Calculated properties

orthorhombic PdNiVTi5 (Pmm2); HSE06; volume of the unit cell 119.4 Å³; number of formula units Z 1
orthorhombic Zn3Cu2Ni2 (Cmmm); r2SCAN; unit cell volume (14 atoms) 168.1 Å³
tetragonal Al2BiTe4 (P4/nnc); r2SCAN+rVV10; unit cell volume 934.4 Å³; number of formula units Z 4
Ba2Pt (R-3m); r2SCAN+rVV10; conventional cell volume (hexagonal axes, 9 atoms) 399.6 Å³; volume per atom 44.40 Å³
hexagonal V6BaO11 (P63/mmc); r2SCAN; unit cell volume (36 atoms) 385.9 Å³
monoclinic HfSr2Se4 (P21/m); PET-OMat-S (machine-learned potential); unit cell volume (14 atoms) 441.5 Å³
Au2CdGeS3Se (Cm); HSE06; cell volume 386.7 Å³; number of formula units Z 2
cubic GaNbF6 (Fm-3m); PBEsol; cell volume 722.8 Å³; number of formula units Z 4
In2GaAsSb2 (Imm2); PET-OMAD-S+D3(BJ) (machine-learned potential); cell volume V (Z = 2) 350.6 Å³
tetragonal K2SCl4Br2 (I4/m); r2SCAN; unit cell volume 493.4 Å³; number of atoms in the cell 18
Hf2Al (P-62m); SOGGA; cell volume V (6 atoms) 118.1 Å³; volume per atom 19.68 Å³
Co3Ni5 (P4/mmm); PBEsol; volume of the unit cell (Z = 1) 82.94 Å³
cubic elpasolite EuKCs2Cl6; r2SCAN+rVV10; unit cell volume 1392 Å³; number of formula units Z 4
orthorhombic KHO (Cmc21); PBEsol; unit cell volume (Z = 4) 158.2 Å³; volume per atom 13.19 Å³
tetragonal CdNa4OF4 (P4/nmm); r2SCAN; conventional cell volume 245.8 Å³; number of formula units Z 2
trigonal ordered Ge0.125Si0.875C (P3m1); PBE; unit cell volume (16 atoms) 172.4 Å³
monoclinic C8H11ClCoN3O5P (C2/m); r2SCAN+rVV10; unit cell volume 1252 Å³; number of formula units Z 4
Zr3Re8Al (P3m1); PBEsol; unit-cell volume (12 atoms) 200.7 Å³
trigonal Hf3P4 (P-3m1); r2SCAN+rVV10; unit cell volume 131.4 Å³; number of atoms in the cell 7
rhombohedral K2PbSe2O6 (R-3m); r2SCAN; unit cell volume (hexagonal axes) 593.7 Å³; number of atoms in the cell 33
LaPbAlNbO6 (P42/mmc); r2SCAN; unit-cell volume (20 atoms) 243.0 Å³
trigonal AlIn2N2As (P3m1); PBEsol+D3(BJ); conventional cell volume (Z = 1) 98.17 Å³
orthorhombic In2Mg (Pnma); r2SCAN; cell volume V 286.0 Å³; number of atoms in the cell 12
tetragonal TaLi2KTe4 (I-42m); r2SCAN+rVV10; cell volume 504.8 Å³; number of atoms in the cell 16; volume per atom 31.55 Å³
monoclinic Mo7Ti (C2/m); EAM (force field); unit-cell volume (16 atoms) 253.1 Å³
monoclinic NiCoCr6Nb2Ta2 (P2/m); HSEsol; unit cell volume (12 atoms) 154.7 Å³; volume per atom 12.90 Å³
tetragonal ordered Mg0.75Zn0.25O (P4/mmm); SevenNet-l3i5+D3(BJ) (machine-learned potential); cell volume (8 atoms) 75.88 Å³
Sn2SiC (Cm); r2SCAN; volume of the conventional unit cell (16 atoms) 352.9 Å³
triclinic TiCuBr6 (P-1); r2SCAN+rVV10; unit-cell volume (16 atoms) 495.2 Å³
CoPtO2 delafossite; PBEsol; volume of the unit cell (hexagonal axes) 120.8 Å³; number of atoms in the cell 12; volume per atom 10.07 Å³
monoclinic Ga3PdZr2 (Cm); r2SCAN; volume of the conventional unit cell 209.6 Å³; number of atoms in the cell 12; volume per atom 17.47 Å³
orthorhombic CuFeCa2O4 (Cmmm); PBEsol; unit cell volume (16 atoms) 185.8 Å³; volume per atom 11.61 Å³